{"compound": "half-Heusler LiInSn", "space_group": "F-43m, no. 216", "system": "conduction-band electrons", "method": "r2SCAN + SOC", "remark": "The undoped crystal's own electrons and holes change the coefficient by 10 μV/K or more up to 10²⁰ per cm³ at 300 K, up to 10²⁰ at 600 K and up to 10²⁰ at 900 K, and the second set's often at heavier doping and lower temperature too. Those values hang on the overlap, and on giving electrons and holes the same relaxation time. r2SCAN can close a real gap. HSE06 gives these bands no gap", "thermoelectric power at 900 K and a carrier density of 1e+18 cm⁻³ [uV/K]": -36, "thermoelectric power at 900 K and a carrier density of 1e+19 cm⁻³ [uV/K]": -39, "thermoelectric power at 900 K and a carrier density of 1e+20 cm⁻³ [uV/K]": -62, "thermoelectric power at 900 K and a carrier density of 1e+21 cm⁻³ [uV/K]": -91}
{"compound": "ordered CaSe₀.₂₅S₀.₇₅", "space_group": "P4/mmm, no. 123", "system": "valence-band holes", "method": "HSE06 + SOC", "thermoelectric power at 900 K and a carrier density of 1e+18 cm⁻³ [uV/K]": 645, "thermoelectric power at 900 K and a carrier density of 1e+19 cm⁻³ [uV/K]": 448, "thermoelectric power at 900 K and a carrier density of 1e+20 cm⁻³ [uV/K]": 257, "thermoelectric power at 900 K and a carrier density of 1e+21 cm⁻³ [uV/K]": 108}
{"compound": "LaYCu₂O₂Te₂", "space_group": "P4mm, no. 99", "system": "conduction-band electrons", "method": "r2SCAN + SOC", "thermoelectric power at 900 K and a carrier density of 1e+18 cm⁻³ [uV/K]": -685, "thermoelectric power at 900 K and a carrier density of 1e+19 cm⁻³ [uV/K]": -490, "thermoelectric power at 900 K and a carrier density of 1e+20 cm⁻³ [uV/K]": -294, "thermoelectric power at 900 K and a carrier density of 1e+21 cm⁻³ [uV/K]": -123}
{"compound": "ScVO₄", "space_group": "P2/c, no. 13", "system": "valence-band holes", "method": "HSE06 + SOC", "thermoelectric power at 900 K and a carrier density of 1e+18 cm⁻³ [uV/K]": 771, "thermoelectric power at 900 K and a carrier density of 1e+19 cm⁻³ [uV/K]": 573, "thermoelectric power at 900 K and a carrier density of 1e+20 cm⁻³ [uV/K]": 376, "thermoelectric power at 900 K and a carrier density of 1e+21 cm⁻³ [uV/K]": 192}
{"compound": "Y₄O₄S₃", "space_group": "Amm2, no. 38", "system": "valence-band holes", "method": "r2SCAN + SOC", "thermoelectric power at 900 K and a carrier density of 1e+18 cm⁻³ [uV/K]": 672, "thermoelectric power at 900 K and a carrier density of 1e+19 cm⁻³ [uV/K]": 474, "thermoelectric power at 900 K and a carrier density of 1e+20 cm⁻³ [uV/K]": 278, "thermoelectric power at 900 K and a carrier density of 1e+21 cm⁻³ [uV/K]": 102}
{"compound": "Bi₂Ge₃O₉", "space_group": "P6₃/m, no. 176", "system": "valence-band holes", "method": "HSE06 + SOC", "thermoelectric power at 900 K and a carrier density of 1e+18 cm⁻³ [uV/K]": 698, "thermoelectric power at 900 K and a carrier density of 1e+19 cm⁻³ [uV/K]": 500, "thermoelectric power at 900 K and a carrier density of 1e+20 cm⁻³ [uV/K]": 304, "thermoelectric power at 900 K and a carrier density of 1e+21 cm⁻³ [uV/K]": 126}
{"compound": "InSbS₄", "space_group": "P2/m, no. 10", "system": "valence-band holes", "method": "r2SCAN + SOC", "remark": "The undoped crystal's own electrons and holes change the coefficient by 10 μV/K or more up to 10¹⁸ per cm³ at 600 K and up to 10¹⁹ at 900 K, and the second set's often at heavier doping and lower temperature too. Those values, of which some even have their sign reversed, hang on the gap, and on giving electrons and holes the same relaxation time. r2SCAN usually makes a gap too narrow. HSE06 gives these bands a gap of 1.13 eV", "thermoelectric power at 900 K and a carrier density of 1e+18 cm⁻³ [uV/K]": -113, "thermoelectric power at 900 K and a carrier density of 1e+19 cm⁻³ [uV/K]": 213, "thermoelectric power at 900 K and a carrier density of 1e+20 cm⁻³ [uV/K]": 329, "thermoelectric power at 900 K and a carrier density of 1e+21 cm⁻³ [uV/K]": 174}
{"compound": "LiCdBO₃", "space_group": "P-1, no. 2", "system": "conduction-band electrons", "method": "HSE06 + SOC", "thermoelectric power at 900 K and a carrier density of 1e+18 cm⁻³ [uV/K]": -544, "thermoelectric power at 900 K and a carrier density of 1e+19 cm⁻³ [uV/K]": -347, "thermoelectric power at 900 K and a carrier density of 1e+20 cm⁻³ [uV/K]": -163}
{"compound": "LaBiOSe₂", "space_group": "P4/nmm, no. 129", "system": "conduction-band electrons", "method": "HSE06 + SOC", "thermoelectric power at 900 K and a carrier density of 1e+18 cm⁻³ [uV/K]": -108, "thermoelectric power at 900 K and a carrier density of 1e+19 cm⁻³ [uV/K]": -225, "thermoelectric power at 900 K and a carrier density of 1e+20 cm⁻³ [uV/K]": -160}
{"compound": "C₁₂H₁₈BaN₈O₁₀", "space_group": "C2, no. 5", "system": "conduction-band electrons", "method": "HSE06 + SOC", "remark": "The electrons are so heavy that they may hop rather than move in bands, which the calculation assumes", "thermoelectric power at 900 K and a carrier density of 1e+18 cm⁻³ [uV/K]": -774, "thermoelectric power at 900 K and a carrier density of 1e+19 cm⁻³ [uV/K]": -576, "thermoelectric power at 900 K and a carrier density of 1e+20 cm⁻³ [uV/K]": -376, "thermoelectric power at 900 K and a carrier density of 1e+21 cm⁻³ [uV/K]": -172}
{"compound": "AgIn₃P₂Te₂", "space_group": "P-4m2, no. 115", "system": "conduction-band electrons", "method": "HSE06 + SOC", "thermoelectric power at 900 K and a carrier density of 1e+18 cm⁻³ [uV/K]": -298, "thermoelectric power at 900 K and a carrier density of 1e+19 cm⁻³ [uV/K]": -160, "thermoelectric power at 900 K and a carrier density of 1e+20 cm⁻³ [uV/K]": -96}
{"compound": "Ba₂CaUO₆", "space_group": "P2₁/c, no. 14", "system": "valence-band holes", "method": "HSE06 + SOC", "thermoelectric power at 900 K and a carrier density of 1e+18 cm⁻³ [uV/K]": 815, "thermoelectric power at 900 K and a carrier density of 1e+19 cm⁻³ [uV/K]": 616, "thermoelectric power at 900 K and a carrier density of 1e+20 cm⁻³ [uV/K]": 418, "thermoelectric power at 900 K and a carrier density of 1e+21 cm⁻³ [uV/K]": 217}